[r2SCANh+SOC] stannite Cu₂ZnSnS₄: calculated bandgap = 0.98 eV
[N12-SX] MgPt₂In (P4/mmm, tetragonal): calculated bandgap = 0.00 eV
[OFR2] MnB2 (R-3m): calculated bandgap = 0.00 eV [lab value: MnB2 (P6/mmm): band gap = 0 eV (a metal, no gap)]
[hybrid DFT (HSE06)] CrPt₃Se₈ (C2/m, monoclinic): calculated bandgap = 0.00 eV
[hybrid DFT (HSE06)] Ni₂PdPt₈ (C2/m, monoclinic): calculated bandgap = 0.00 eV
[hybrid DFT (HSE06)] ZnSiF6 (P-31c): calculated bandgap = 8.45 eV
[r2SCANh] KLiSn₂Te₃ (P6₃/mmc, hexagonal): calculated bandgap = 1.44 eV
[optB88-vdW] Ge₃AsO₄F₃ (R3, rhombohedral): calculated bandgap = 3.94 eV
[DFT (r2SCAN)] Sc2MgGaC (P4/mmm): calculated bandgap = 0.00 eV
[LDA (VWN)] In₂GaN₃ (P3̄m1, trigonal), under biaxial strain of -2% in the (0001) plane: calculated bandgap = 0.43 eV
[DFT (r2SCAN)] NiPd₅Zn₄ (P4/mmm, tetragonal): calculated bandgap = 0.00 eV
[DFT (PBEsol)] GaAl₂BP₄ (P3m1, trigonal), +1.5% equibiaxial strain in (0001), other strain components zero: calculated bandgap = 0.66 eV